Calculated properties

Q: What does r2SCAN+rVV10 give for Ta2MoTe2S4 [P3m1]?
A: The net magnetization is 0.14 μ_B/atom.